Computed values

Calculations on amorphous Ga<sub>29</sub>Ge<sub>13</sub>Se<sub>58</sub> with r²SCAN+rVV10 (remark: a learned potential made the glass) yield a harmonic specific heat at 100 K of 0.224 J/g·K, a harmonic specific heat at 150 K of 0.271 J/g·K, a harmonic specific heat at 200 K of 0.294 J/g·K, a harmonic specific heat at 250 K of 0.306 J/g·K, a harmonic specific heat at room temperature of 0.313 J/g·K and a harmonic specific heat at 400 K of 0.320 J/g·K.
Calculations on Hf<sub>3</sub>NiPd<sub>3</sub>As<sub>4</sub> [Pm] (at 300 K) with r2SCAN (remark: metallic, and in good metals electrons carry most of the heat; the lattice part leaves out scattering by electrons, so may be too high) yield an intragranular κ<sub>lat</sub> along the a axis (grain size 100 nm) of 1.4 W/(m·K), a lattice thermal conductivity along the b axis within a single 100 nm grain of 2.3 W/(m·K) and a lattice thermal conductivity along the c axis within a single 100 nm grain of 1.9 W/(m·K).
Calculations on Sc<sub>2</sub>Te [P4/nmm] with r²SCAN+rVV10 yield a formation energy of -0.91 eV atom⁻¹.
With r2SCAN, we obtain for BaCaCu<sub>2</sub> [Amm2] a shortest Cu–Cu distance of 2.46 Å, a first-neighbor distance r(Ca–Cu) of 2.93 Å and a first-neighbor distance r(Ba–Cu) of 3.33 Å.
With r2SCAN, we obtain for PaGeO<sub>4</sub>Br [C2/m] an energy above the hull (EAH) of 64 meV atom⁻¹, a cohesive energy per atom of 5.86 eV atom⁻¹, a volumetric mass density of 6.41 g/cc and a formation energy with SOC of -2.591 eV atom⁻¹.
With r²SCAN+rVV10, we obtain for Co<sub>2</sub>FeAl(110) grown on LaGaO<sub>3</sub>(100) a minimum distance across the interface d<sub>min</sub> of 1.86 Å and an interfacial dipole energy of 0.765 eV.
With r2SCAN, we obtain for CuVO<sub>3</sub>F [P-1] (at 300 K) a lattice thermal conductivity of 6.2 W/(m·K), a κ<sub>lat</sub> without phonon-isotope scattering of 6.2 W/(m·K), a κ<sub>lat</sub> (grain size 100 nm) of 4.8 W/(m·K), a lattice contribution to the thermal diffusivity of 2.2 mm²/s, a C<sub>V</sub> per unit volume of 2.88 MJ/(m³ K) and a heat-capacity-weighted mean anharmonic linewidth relative to frequency (%) of 2.6.
Calculations on CsBr<sub>2</sub>F [P4/mmm] with r²SCAN+rVV10 yield a pressure derivative of the band gap of -16.7 meV/GPa, a theoretical ∂E<sub>g</sub>/∂(ln V) of 0.32 eV, a theoretical derivative of the smallest direct gap with respect to ln V of 0.07 eV and a bulk modulus −V(∂P/∂V) of 19.1 GPa.
With r2SCAN, we obtain for Sr<sub>2</sub>InVO<sub>6</sub> [Fm-3m] an energy above the hull (EAH) of 129 meV atom⁻¹, a cohesive energy per atom of 5.46 eV atom⁻¹ and a volumetric mass density of 5.75 g/cc.
Calculations on NbAu [P4/mmm] with HSE06 (remark: doubtful: it includes the strain energy of another functional's geometry) yield a formation energy of -0.10 eV atom⁻¹.
Calculations on N on O's site in Sr2GeO4 [P21/c] (site 4e at 0.28 0.52 0.06, in the growth that favours it most) with r²SCAN with HSE06 band edges yield a defect formation energy of the +3 charge state for E<sub>F</sub> at the valence band edge of -1.46 eV, a defect formation energy of the +2 charge state for E<sub>F</sub> at the valence band edge of -0.96 eV, a defect formation energy of the 0 charge state for E<sub>F</sub> at the valence band edge of 2.26 eV and a defect formation energy of the -1 charge state for E<sub>F</sub> at the valence band edge of 5.30 eV.
With r2SCAN, we obtain for NiCu<sub>4</sub>Ge [P-3m1] a volume of 11.8 Å³ per atom.
Calculations on Ga2Te5 [I4/m] with r²SCAN+rVV10 yield a mean CLTE (1000 K) of 12.3 ppm/°C and a mean CLTE (1300 K) of 12.3 ppm/°C.
With r²SCAN+U, we obtain for K<sub>4</sub>PaNp<sub>3</sub>O<sub>12</sub> [R-3] a theoretical band gap with SOC of 1.62 eV.
Calculations on Ba<sub>2</sub>ZnSe<sub>3</sub> [Pnma] with r²SCAN+rVV10 yield a first-neighbor distance r(Zn–Se) of 2.45 Å and a first-neighbor distance r(Ba–Se) of 3.20 Å.
Calculations on holes in the valence band of Y<sub>4</sub>N<sub>2</sub>Se<sub>2</sub>S [C2/m] with HSE06 with spin–orbit coupling yield a Seebeck coefficient at 600 K and a carrier concentration of 1e+18 cm⁻³ of 624 μV K⁻¹, a Seebeck coefficient at 600 K and a carrier concentration of 1e+19 cm⁻³ of 426 μV K⁻¹, a Seebeck coefficient at 600 K and a carrier concentration of 1e+20 cm⁻³ of 236 μV K⁻¹ and a Seebeck coefficient at 600 K and a carrier concentration of 1e+21 cm⁻³ of 99 μV K⁻¹.
With r2SCAN, we obtain for Zr4C3P [R-3m] a G-modulus of 145 GPa, a Young's modulus of 351 GPa, a Poisson's ratio ν of 0.21, a volumetric mass density of 6.24 g/cc, a bulk modulus −V(∂P/∂V) of 201 GPa and an A^U of 0.07.
With BEEF-vdW, we obtain for Fe<sub>5</sub>Co<sub>6</sub>In [Immm] (+1.6% biaxial strain in the (001) plane) a net magnetization of 1.96 μB/atom.
Calculations on CsY2InS4 [P-6m2] with r²SCAN+rVV10 yield a conduction-band density-of-states effective mass of 2.8 mₑ, a CB effective density of states at room temperature of 1.2e+20 cm^-3, a gap to the next-higher conduction band of 0.22 eV, a hole effective mass m<sub>h</sub>* of 1.0 mₑ, a density of states effective mass of holes of 1.3 mₑ and a 300 K effective density of valence-band states N<sub>V</sub> of 3.5e+19 cm^-3.
Calculations on NaCrHf<sub>2</sub>F<sub>11</sub> [P-1] with r²SCAN+U yield a volume magnetization μ<sub>0M</sub> of 0.22 T.
Calculations on HfNb<sub>4</sub>N<sub>5</sub> [I4/m] with r2SCAN yield a unit cell dimension a of 7.095 Å, a unit-cell parameter c of 4.368 Å, a volumetric mass density of 9.367 g/cc, a ⟨d<sub>NN</sub>⟩ of 2.182 Å and a separation of the closest pair of atoms of 2.181 Å.
With HSE06, we obtain for Ag on Sb's site in AgGeSbO5 [C2/c] (remark: further charges may be stable) a (2-/-) double acceptor level above the valence band of 1.08 eV and a (2-/-) double acceptor level below the conduction band of 1.02 eV.
With r2SCAN, we obtain for CrZn<sub>2</sub>Al [P4/mmm] an electric field gradient V<sub>zz</sub> at Cr of 1.09 ×10²¹ V/m², a Cr quadrupolar asymmetry parameter η<sub>Q</sub> of 0.00, a modulus of the chromium nuclear quadrupole coupling e²Qq/h of 3.97 MHz, a max. NQR freq. (Cr) of 1.98 MHz, an electric field gradient V<sub>zz</sub> at Zn of 2.90 ×10²¹ V/m² and a Zn quadrupolar asymmetry parameter η<sub>Q</sub> of 0.33.
Calculations on GdPdTl [P-62m] with r2SCAN yield a real part of the dielectric function at 633 nm of -0.44 and an imaginary dielectric function ε<sub>2</sub>(633 nm) of 19.
Calculations on CdZn2HgTe4 [I-4] with Stillinger-Weber (force field) yield a wavenumber of the lowest-lying optical phonon at the Brillouin zone centre (negative if imaginary) of 68.68 cm^-1.
Calculations on PuIn<sub>3</sub> [Pm-3m] with PBEsol (remark: not the ground state) yield a net magnetization of 1.42 μB/atom.
Calculations on ReB2-type ruthenium diboride [P6<sub>3</sub>/mmc] (-1% uniaxial strain along [0001]) with PBEsol yield a wavenumber of the lowest-lying optical phonon at the Brillouin zone centre (negative if imaginary) of 181.3 cm^-1.
With r2SCAN, we obtain for Mn<sub>3</sub>CoIr<sub>12</sub> [P4/mmm] a Drude plasma energy ħΩ_p of 4.87 eV, a root-mean-square Fermi velocity of 3.71 ×10⁵ m/s, a ρ·λ of 8.68 ×10⁻¹⁶ Ω m², a ħω_p,min of 3.90 eV, a maximum Drude plasma frequency of 5.28 eV and a ρ<sub>0λ</sub> along the best axis of 7.49 ×10⁻¹⁶ Ω m².
Calculations on AgPd(SO<sub>4</sub>)<sub>2</sub> [P-1] with r2SCAN yield a Pugh ratio (K/G) of 2.09, a v<sub>l</sub> of 4.08 km s⁻¹, a transverse wave speed c<sub>T</sub> of 2.20 km s⁻¹, a Debye-averaged speed of sound of 2.46 km s⁻¹, a Θ<sub>D</sub> of 320 K and a theoretical minimum κ<sub>L</sub> of 0.90 W/(m·K).
With PBEsol, we obtain for ZrAgAl [P-6m2] (+1.5% uniaxial strain along [0001], other dimensions held) an average DOS within approximately ±0.2 eV of the Fermi level of 0.685 states/eV per atom, an avg. Fermi velocity v<sub>F</sub> of 3.638 10⁵ m/s, an energy difference ΔE with respect to the unstrained lattice of 1.395 meV atom⁻¹ and a uniaxial stress σ (positive in tension) of 2.007 GPa.
With HISS, we obtain for CoPd<sub>3</sub>Ni<sub>4</sub> (100) [I4/mmm] (5.5 Å film) (remark: doubtful: the cells may be in different spin or electronic states, so their differences needn't come from the stated change) an E<sub>vac</sub> − E<sub>F</sub> of 4.45 eV.
Calculations on MgPdAgAu [F-43m] with r2SCAN yield a volume of 16.6 Å³ per atom.